Formula; Space group; Functional; Result
LuNiC2; Amm2; r²SCAN; "minimum C–C interatomic distance 1.37 Å; minimum Ni–C interatomic distance 1.91 Å; minimum Lu–C interatomic distance 2.57 Å"
ordered LaCd0.5Zn0.5SbO; P-4m2; GGA-PBEsol; "lattice constant a 4.247 Å; unit-cell edge length c 9.522 Å; calculated density 7.068 g/cm³; mean nearest-neighbour distance 2.604 Å; mean separation ⟨d⟩ between antimony and its 4 closest neighbors 2.806 Å"
SrPt2Al2; I4/mmm; r²SCAN; maximum ρλ over the transport axes 27.3 ×10⁻¹⁶ Ω m²
ordered Rb0.8K0.2Br; Immm; r2SCAN+rVV10; "energy above hull (E_hull) 5 meV per atom; E_coh 3.14 eV per atom; calculated density 3.31 g/cm³"